DFT results

crystal  symmetry  theory  formation energy [eV per atom]
Pb₂SnO₆  C2/m, No. 12  DFT (r2SCAN)  -1.20
PF3  Cm  HSE06+D3  -2.43
Ba₃GeO₅  R3m, No. 160  DFT (r2SCAN)  -2.68
CdAl₄As₄S  Cm, No. 8  DFT (r2SCAN)  -0.67